Calculated properties

r2SCAN+rVV10 predicts that Nb$_3$BaO$_6$ [No. 189] has a total spin moment of 0.00 μB/formula unit. r2SCAN+D4 gives Sn$_2$Mn [No. 140] (remark: in its own antiferromagnetic order) a net moment per formula unit of 0.00 μB. r2SCAN predicts that ZnGeF$_6$ [No. 148] has a total magnetization per formula unit of 0.00 μ_B. r2SCAN predicts that TlPbTa3O7(TeO3)F2 [P212121] has a magnetic moment of 0.00 μB/formula unit. r2SCAN predicts that AmAl$_2$Si$_2$O$_8$ [No. 165] has a total magnetic moment of 7.00 μB per formula unit. r2SCAN gives calcium ferrite-type CaAl2O4 [Pnma] a total spin moment of 0.00 μB/formula unit. r2SCAN+U gives Ni$_3$BBrO$_8$ [No. 166] a magnetic moment of 0.00 μB/formula unit. r2SCAN predicts that Ti2Ni2Pt [I4/mmm] has a magnetic moment of 0.00 μB/formula unit. r2SCAN predicts that Ir$_4$MnLa$_2$Si$_3$ [No. 115] has a magnetic moment of 0.00 μB per formula unit. r2SCAN+rVV10 predicts that InZn$_2$Li$_4$SbS$_8$ [No. 5] has a magnetic moment of 0.00 μB/formula unit. r2SCAN+rVV10 predicts that Tl2Cu2HfSe4 [C222] has a net moment of 0.00 μB/formula unit. HSE06 gives Sn$_2$SrAs$_2$ [No. 164] a total magnetic moment per formula unit of 0.00 μB. BEEF-vdW gives NiPt$_2$Co$_3$Pd$_2$ [No. 119] (remark: another spin order may be lower) a magnetic moment of 7.90 μB per formula unit. r2SCAN+rVV10 gives Sn5Se4 [P21/c] a total magnetic moment per formula unit of 0.00 μB. WC predicts that Co$_3$Fe [No. 65] (remark: another spin order may be lower) has a magnetic moment of 7.36 μB/formula unit. HSE06 predicts that B$_2$SeS [No. 160] has a net magnetic moment of 0.00 μB/formula unit. mTASK predicts that ZrNiO$_3$ [No. 148] (remark: other calculations of this phase find no net moment) has a total spin moment of 2.0 μB per formula unit. BLYP predicts that Pt$_4$CoGe$_3$ [No. 139] has a net moment per formula unit of 0.00 μB. r2SCAN predicts that Sr3MgSi2O8 [C2/c] has a magnetic moment of 0.00 μB/formula unit. r2SCAN gives ThSnN [P4/nmm] a magnetic moment of 0.00 μB/formula unit. PBE predicts that CoMnTe2 [P-3m1] has a net magnetic moment of 2.92 μB per formula unit. r2SCAN predicts that Os$_3$ReB [No. 186] has a magnetic moment of 0.00 μB per formula unit. PBEsol predicts that ZrSb$_2$ [No. 129] has a net moment of 0.00 μB/formula unit. rev-vdW-DF2+SOC predicts that Ga$_4$CoMn$_3$ [No. 123] (remark: another spin order may be lower) has a total magnetic moment of 7.04 μB per formula unit. r2SCAN gives IrRh3Co4Al8 [P4/mmm] (remark: doubtful; another spin order may be lower) a magnetic moment of 0.99 μB/formula unit. r2SCAN+rVV10 predicts that Na$_4$KCl$_5$ [No. 166] has a magnetic moment of 0.00 μB per formula unit. r2SCAN predicts that aluminate sodalite Al$_6$Ca$_4$O$_{12}$S has a total magnetic moment of 0.00 μB per formula unit. r2SCAN predicts that TaCoNiRh [Pmmm] has a magnetic moment of 0.87 μB per formula unit. PBEsol gives Hf2FeIr2CoGa2 [P-4m2] (remark: other calculations of this phase find no net moment) a total spin moment per formula unit of 0.78 μB. r2SCAN gives Ir$_{13}$Fe$_3$ [No. 38] a total magnetic moment of 0.00 μB per formula unit. r2SCAN+rVV10 predicts that CuTlCsCl$_6$ [No. 5] has a magnetic moment of 1.00 μB per formula unit. HSE06+D3 predicts that SnZrS$_3$ [No. 62] has a net moment per formula unit of 0.00 μB.